Computed values

r2SCAN+rVV10 gives Ca₂Ag [Pnma, no. 62] a magnetic moment of 0.00 μB per atom.
r²SCAN gives Hg₂CoSe₃ [P4̄m2, no. 115] a magnetic moment of 0.00 μB per atom.
r2SCAN+U predicts that AgVF₇ [Cccm, no. 66] has a magnetic moment of 0.00 μB per atom.
r²SCAN gives BaMgPt₂ [I4/mcm, no. 140] a magnetic moment of 0.00 μB per atom.
r2SCAN+U+rVV10 predicts that MnTiBr5 [P2/c] (remark: the magnetic order is undecided) has a magnetic moment of 0.00 μB per atom.
r²SCAN gives LiRh₈ [I4/mmm, no. 139] a magnetic moment of 0.00 μB per atom.
r²SCAN gives KCuF₄ [I4/mcm, no. 140] a magnetic moment of 0.00 μB per atom.
r2SCAN+rVV10 gives Sc₂PS [R3̄m, no. 166] a magnetic moment of 0.00 μB per atom.
rev-vdW-DF2 gives LiBiTe₂ [P3̄m1, no. 164] a magnetic moment of 0.00 μB per atom.
r2SCAN+rVV10 gives PdSBr2 [P-1] a magnetic moment of 0.00 μB per atom.
GGA-PBEsol predicts that Mg₂CoH₆ [Fm3̄m, no. 225] has a magnetic moment of 0.00 μB per atom.
r2SCAN+D4 gives VBr₅ [C2/m, no. 12] a magnetic moment of 0.00 μB per atom.
r2SCANh predicts that LiAgIn₂S₄ [I4̄, no. 82] has a magnetic moment of 0.00 μB per atom.
r²SCAN gives VTc₂Rh [Cmcm, no. 63] a magnetic moment of 0.00 μB per atom.
rev-vdW-DF2 predicts that KNbS₂ [P6₃/mmc, no. 194] has a magnetic moment of 0.00 μB per atom.
r²SCAN gives NaCaAs [F-43m] a magnetic moment of 0.00 μB per atom.